Calculated properties

According to GGA-PBEsol, Zn$_2$HfSnN$_4$ (Pc) has a density of 7.55 g/cm³ and an energy above competing phases of 51 meV/atom.
At the r²SCAN+rVV10 level, a film of Li$_2$Te(110) on Ca$_4$Bi$_2$O(001) shows a work of separation of 0.391 J/m², a shortest distance across of 2.88 Å and an interface dipole of -0.307 eV.
At the r²SCAN level, CaFeOSe (Cmc2$_1$) (at 300 K) shows a median free path (heat carriers) of 30 nm, a median speed (heat carriers) of 2.3 km/s and a median lifetime (heat carriers) of 12 ps.
According to r²SCAN+rVV10, amorphous Zr90Hf10 oxide (remark: a learned potential made the glass) has a density of 5.982 g/cm³, a Young's modulus of 147.738 GPa, a mean coordination of the cations of 6.625, a mean bond length of 2.134 Å and a formation energy of -3.675 eV/atom.
According to r²SCAN, AgMn$_2$S$_4$ (P2/m) has an electrons per atom (filled shells, Ag 4d) of 9.8, a band centre from the Fermi level (filled shells, Ag 4d) of -3.92 eV, an electrons per atom (filled shells, Mn 3d) of 5.2, a band centre from the Fermi level (filled shells, Mn 3d) of -3.86 eV, an electrons per atom (filled shells, S 3p) of 4.7 and a band centre from the Fermi level (filled shells, S 3p) of -3.72 eV.
According to r²SCAN+rVV10, the Tl(0001)/rock salt-structured BaO(001) interface has a spacing of 3.18 Å.
At the r²SCAN+U+rVV10 level, Cs$_2$WI$_6$ (Fm$\bar{3}$m) shows an electron effective mass of 3.20 electron masses.
According to r²SCAN, La2Ni4BiSb3 (P-4m2) has a resistivity times mean free path along worst axis of 32.4 ×10⁻¹⁶ Ω m².
According to r²SCAN, Ba$_2$YNbO$_6$ (Pn$\bar{3}$) (remark: has imaginary modes) has a most imaginary phonon frequency of -76 cm-1 and a highest phonon frequency of 807 cm-1.
At the r²SCAN+U level, orthorhombic HoMnO$_3$ shows a rms displacement at 298 K (O, a) of 0.077 Å, a rms displacement at 298 K (O, b) of 0.075 Å and a rms displacement at 298 K (O, c) of 0.073 Å.
At the r²SCAN level, the (311) surface of CaF2 (Fm-3m) (11.5 Å film) shows a surface ionization energy of 7.62 eV. When CaF2 (Fm-3m) is measured, the surface ionisation energy is 11.96 eV (printed as work function, Fermi energy plus half the gap).
At the r²SCAN level, Sr$_2$Zn$_3$Si (Fmmm) shows a density of 4.53 g/cm³, an energy above competing phases of 34 meV/atom, a cohesive energy of 2.46 eV/atom and a states at Fermi level of 0.39 per eV per atom.